Computed values

Boltzmann equation in r2SCAN+U gives rhombohedral WNi₃O₆ (space group No. 148) (temperature: 300, grain: 20) an average phonon linewidth-to-frequency ratio at room temperature from the Boltzmann transport equation with r2SCAN+U of 11.43 %.